Calculated properties

| formula | symmetry | case | theory | remark | result |
|---|---|---|---|---|---|
| monoclinic ZrO$_{2}$(110) on triclinic HfZrO$_{4}$(110) [baddeleyite (110)] | - | - | r2SCAN+rVV10 | - | work of separation 3.50 J m⁻²; minimum atom–atom distance between film and substrate 2.05 angstrom; dipole-induced potential shift at the interface -0.0397 eV |
| Ga$_{3}$Al$_{2}$N$_{3}$P$_{2}$ | R3m, No. 160 | - | PET-OMAD-S (machine-learned potential) | - | lowest ω$_{opt}$(Γ) (< 0 if imaginary) 60.94 cm⁻¹ |
| Mg$_{2}$MoRu | P4mm, No. 99 | - | r2SCAN | - | bare conduction-electron plasma energy E$_{p}$ 3.29 eV; smallest eigenvalue of the unscreened plasma frequency tensor 1.60 eV; lowest plasmon frequency 14.62 eV; solar absorptance α$_{s}$ (opaque) 44 %; fraction of daylight transmitted by a 10-nm-thick film 14 %; width of the photon-energy range with hyperbolic dispersion 0.12 eV |
| CaSn(SO$_{4}$)$_{2}$ | P$\bar{3}$m1, No. 164 | - | HSE06 | - | calculated minimum vertical gap between the valence and conduction bands 4.86 eV; calculated electronic band gap E$_{g}$ with SOC included 4.78 eV; calculated minimum direct band gap with spin-orbit coupling 4.82 eV |
| ordered CdTe$_{0.25}$Se$_{0.25}$S$_{0.5}$ | I$\bar{4}$, No. 82 | - | G0W0@HSE06 | - | minimum direct G0W0 band gap (HSE06 starting point) 2.10 eV; excess of the smallest direct quasiparticle bandgap over the fundamental one in one-shot GW from HSE06 0.00 eV |
| Hf$_{7}$Sb$_{2}$As$_{2}$ | Imm2, No. 44 | - | r2SCAN | - | real permittivity ε′ at 633 nm 3.3; ε″(633 nm) 20 |
| YAs$_{2}$O$_{4}$Cl | P42$_{1}$2, No. 90 | - | r2SCAN shifted to the HSE06 gap | - | threshold energy for direct absorption of 1 per micrometer 4.37 eV; calculated blueshift of the absorption onset from the bandgap 0.07 eV; threshold energy for direct absorption of 10 per micrometer 4.63 eV; direct absorption coefficient at 589 nm 0.00 per μm; photovoltaic efficiency limit of a 0.5 μm film from direct optical transitions 0.0 % |
| gamma-BiB$_{3}$O$_{6}$ | - | carbon dopant on an oxygen site (CO), site 4e at 0.23 0.58 0.94, in the growth that favours it most | r2SCAN with HSE06 band edges | - | defect formation energy of the +4 charge state for E$_{F}$ at the valence band edge -4.26 eV; defect formation energy of the +3 charge state for E$_{F}$ at the valence band edge -2.02 eV; defect formation energy of the 0 charge state for E$_{F}$ at the valence band edge 5.13 eV; defect formation energy of the -1 charge state for E$_{F}$ at the valence band edge 7.34 eV; defect formation energy of the -2 charge state for E$_{F}$ at the valence band edge 10.21 eV |
| CsHoS$_{2}$ | R$\bar{3}$m, No. 166 | - | r2SCAN+rVV10 | - | average phonon frequency of the Cs atoms 67 cm⁻¹; average phonon frequency of the Ho atoms 106 cm⁻¹; average phonon frequency of the S atoms 222 cm⁻¹ |
| Ba$_{2}$CdAs$_{2}$ | Cmc2$_{1}$, No. 36 | - | r2SCAN+rVV10 | - | ratio of bulk to shear moduli (K/G) 1.74; longitudinal sound velocity 3.58 km s⁻¹; transverse sound velocity 2.04 km s⁻¹; average sound velocity 2.27 km s⁻¹; θ$_{Debye}$ 212 K; amorphous limit of the lattice thermal conductivity 0.42 W/m-K |
| Mg$_{2}$Al$_{2}$S$_{5}$ | P$\bar{3}$m1, No. 164 | - | the RPA on the volume (on r2SCAN's orbitals) | - | RPA equilibrium volume 20.03 Å3/atom |
| Sr₂SmCu₂NbO₈ | I4/mcm, #140 | - | r2SCAN+U | 4f levels left out | E_above_hull 0.0 meV per atom; density 6.39 g/cm3; total magnetization excluding 4f moments 0.00 μB per formula unit |
| Ti$_{2}$Nb$_{5}$Mo$_{4}$ | C2/m, No. 12 | - | r2SCAN | - | shear modulus G 34.5 GPa; tensile modulus 97.4 GPa; Poisson coefficient 0.41; density 8.49 g/cm3; incompressibility K 183 GPa; universal anisotropic index 12 |
| La3GeS2 | P-3m1 | (11-20) surface, 10.6 Å film | HSE06 | - | density of states within about 0.2 eV of the Fermi energy 0.262 states/eV per atom |
| Ba$_{2}$MgIn | Cmcm, No. 63 | - | r2SCAN | - | (ρλ)_max (worst transport axis) 78.1 ×10⁻¹⁶ Ω m²; transport spin polarisation 38 % |
| BaScCr$_{2}$O$_{8}$ | P$\bar{3}$m1, No. 164 | - | r2SCAN+U | - | ratio of absorption cross-section to particle volume for a small sphere suspended in water at wavelengths of 400 to 700 nm 2.1 μm²/μm³; ratio of absorption cross-section to particle volume for a small sphere suspended in water at wavelengths of 700 to 1350 nm 0.20 μm²/μm³ |